Y$_{2}$FeC$_{2}$ [C2/m]
functional: PBEsol
unit cell volume: 301.4 Å³
number of formula units Z: 4
volume per atom: 15.07 Å³

Li$_{2}$CaMnF$_{6}$ [R3]
functional: r²SCAN+U
unit cell volume (hexagonal axes): 341.1 Å³
number of atoms in the cell: 30

MnMoF$_{6}$ [P6$_{3}$/mmc]
functional: PBEsol
unit cell volume (Z = 2): 223.0 Å³

Si2N2O [Cmc21]
functional: PBE
unit cell volume (Z = 4): 245.6 Å³

I [Cmcm]
functional: rev-vdW-DF2
unit cell volume (8 atoms): 329.8 Å³

TiTaRuAl [P4mm]
functional: r2SCAN
unit cell volume: 63.63 Å³
number of atoms in the cell: 4

rutile molybdenum dioxide [P4$_{2}$/mnm]
functional: PET-OMAD-S (machine-learned potential)
unit cell volume (6 atoms): 64.80 Å³

MgTaO$_{3}$F [Amm2]
functional: r2SCAN
unit cell volume: 137.4 Å³
number of atoms in the cell: 12

Y$_{2}$CuGe$_{6}$ [Amm2]
functional: PET-OMat-S (machine-learned potential)
unit cell volume: 356.4 Å³
number of atoms in the cell: 18
volume per atom: 19.80 Å³

zinc-blende mercury selenide
functional: PET-OMat-S (machine-learned potential)
unit cell volume (8 atoms): 246.6 Å³

CrGeO$_{4}$ [Cmmm]
functional: r²SCAN+U
unit cell volume (Z = 2): 113.8 Å³

BaReN$_{3}$ [Cmcm]
functional: SevenNet-l3i5 (machine-learned potential)
unit cell volume (Z = 4): 331.3 Å³

GaAl$_{2}$As$_{3}$ [P6$_{3}$mc]
functional: r²SCAN-L
unit cell volume (Z = 2): 274.6 Å³

Ti3Co2RuSi3 [Amm2]
functional: BLYP
unit cell volume (18 atoms): 251.0 Å³

Ge$_{3}$Si$_{5}$ [R3m]
functional: PBEsol
unit cell volume (hexagonal axes): 503.4 Å³
number of atoms in the cell: 24

ScTi$_{4}$Si$_{3}$ [Cmcm]
functional: PBE
unit cell volume (Z = 4): 518.4 Å³

Ti$_{2}$VGa [Ama2]
functional: r2SCAN
unit cell volume (16 atoms): 248.6 Å³

BaSrPBr [R3m]
functional: PBEsol
unit cell volume (hexagonal axes): 398.6 Å³
number of formula units Z: 3
volume per atom: 33.22 Å³

H8N2ClF [F-43m]
functional: MS2
unit cell volume (48 atoms): 377.1 Å³

CsCl-type RuGa
functional: WC
unit cell volume: 27.01 Å³
number of formula units Z: 1

VCr2Co6Al3 [Immm]
functional: r2SCAN
unit cell volume: 276.1 Å³
number of formula units Z: 2

Cu$_{4}$P [I4/m]
functional: PBEsol
unit cell volume: 115.5 Å³
number of formula units Z: 2

Cd$_{4}$SSe$_{2}$Te [P3m1]
functional: PBEsol
unit cell volume: 229.3 Å³
number of formula units Z: 1
volume per atom: 28.67 Å³

Sr$_{3}$Y$_{4}$O$_{9}$ [R3]
functional: SevenNet-l3i5 (machine-learned potential)
unit cell volume (hexagonal axes): 794.0 Å³
number of formula units Z: 3

NaCl-type thorium monoselenide
functional: r2SCAN
unit cell volume: 209.9 Å³
number of atoms in the cell: 8

Zr2Ta2Rh [I4/mmm]
functional: LDA
unit cell volume (10 atoms): 178.1 Å³

LaLu3Te4F4 [Imm2]
functional: vdW-DF-cx
unit cell volume (24 atoms): 503.1 Å³

Ag$_{7}$Zn$_{3}$ [C2/m]
functional: PBEsol
unit cell volume (20 atoms): 316.9 Å³

RbLiCl2 [P3121]
functional: r2SCAN
unit cell volume: 353.2 Å³
number of formula units Z: 3

CdGeAsSb [Cc]
functional: LDA
unit cell volume: 433.8 Å³
number of atoms in the cell: 16
volume per atom: 27.11 Å³

SrCaHf$_{2}$O$_{6}$ [R3]
functional: r2SCAN
unit cell volume (hexagonal axes): 401.4 Å³
number of formula units Z: 3
volume per atom: 13.38 Å³

WO$_{3}$ (tungsten trioxide) [I$\bar{4}$2d]
functional: HSE06
unit cell volume: 534.4 Å³
number of atoms in the cell: 32